[BEEF-vdW] Co4Pt5Ni [P4/mmm], at 1.5 GPa: density of states N(E) averaged over approximately EF ± 0.2 eV = 1.111 states/eV per atom, spin polarization near the Fermi level = -63.23 %, largest on-site spin moment = 1.939 Bohr magnetons
[PET-MAD-S 1.6+D3(BJ) (machine-learned potential)] monoclinic ordered Rb0.5K0.5O [C2/c], +2.25% uniaxial deformation along [001]: lowest optical-branch frequency at the BZ center (negative for an imaginary mode) = 67.34 cm-1
[DD-RSH-CAM] triclinic C14H12N2O4 [P-1], biaxially strained by -1.6% in the (001) plane: theoretical minimum vertical band gap = 5.863 eV
[HSE06 + spin-orbit coupling] tetragonal MgBaGe [P4/nmm]: ratio of a-axis electrical conductivity to relaxation time at 300 K without doping = 31 ×10¹⁸ per Ω m s, ratio of a-axis electrical conductivity to relaxation time at 600 K without doping = 33 ×10¹⁸ per Ω m s, ratio of a-axis electrical conductivity to relaxation time at 900 K without doping = 36 ×10¹⁸ per Ω m s, σcc/τ at zero doping and T = 300 K = 10 ×10¹⁸ per Ω m s, σcc/τ at zero doping and T = 600 K = 10 ×10¹⁸ per Ω m s, σcc/τ at zero doping and T = 900 K = 10 ×10¹⁸ per Ω m s